compound, symmetry, case, functional, electronic specific heat coefficient [mJ/(mol K²)], measured
tetragonal CuO2Sr, -, +6.75% shear strain between [110] and [001], PBEsol+DMFT, 2.780, -
cubic NiY, Pm-3m, on the lattice of YPt, PBEsol+DMFT, 4.506, -
orthorhombic AlNb, Pnma, -, PBEsol+DMFT, 3.214, -
tetragonal Al2Mn, P4/mmm, -, PBEsol+DMFT, 21.744, -
rhombohedral ordered NbGa0.5Al1.5, R-3m, at 9 GPa, PBEsol+DMFT, 4.110, -
rhombohedral Fe3VZr2, R-3m, at 16 GPa, PBEsol+DMFT, 37.266, -
tetragonal vanadium disilicide (VSi2), I4/mmm, -, PBEsol+DMFT, 3.273, VSi2 (P6222): Sommerfeld coefficient 6.06 mJ/(mol K²) (low-temperature specific heat)
hexagonal ordered Ta0.5Nb0.5S2, P-6m2, 1 + 1 superlattice, PBEsol+DMFT, 6.543, -
cubic RhTa3, Pm-3n, -, PBEsol+DMFT, 4.260, -
cubic NiPdSb, F-43m, -, PBEsol+DMFT, 5.250, -
trigonal Al3Co4Ni2, P-3m1, -, PBEsol+DMFT, 82.197, -
tetragonal ordered Ti0.5Hf0.5Ga3, P4/mmm, on the lattice of ScHfGa6, PBEsol+DMFT, 6.508, -
monoclinic MoV10, C2/m, "(100) surface plane, 5.3 Å film", PBEsol+DMFT, 55.75, -
tetragonal nickel monogermanide (NiGe), P4/nmm, "(001) surface plane, 9.6 Å film", PBEsol+DMFT, 4.026, -
cubic nickel diantimonide (NiSb2), Fm-3m, on the lattice of PtSb2, PBEsol+DMFT, 3.570, -
Zr2NbC2N, P-3m1, -, PBEsol+DMFT, 3.210, -
MgNiSn2, Cmmm, "(100) surface, 4.6 Å film", PBEsol+DMFT, 4.896, -
CoNi2Zn, P4/mmm, -, PBEsol+DMFT, 69.40, -
cubic TaV4Zr, F-43m, -, PBEsol+DMFT, 36.162, -
cubic Ni4RhW, F-43m, -, PBEsol+DMFT, 23.802, -
cubic Co4IrTi, F-43m, -, PBEsol+DMFT, 86.94, -
cubic CoCu4Zr, F-43m, -, PBEsol+DMFT, 19.902, -
211 MAX phase AlCTi2, -, +3% biaxial strain in the (10-10) plane, PBEsol+DMFT, 3.428, "unstrained AlCTi2 (MAX phase, P63/mmc): Sommerfeld coefficient 4.6 mJ/(mol K²) (low-temperature heat capacity)"
monoclinic ordered VSe1.25S0.75, Cm, -, PBEsol+DMFT, 9.969, -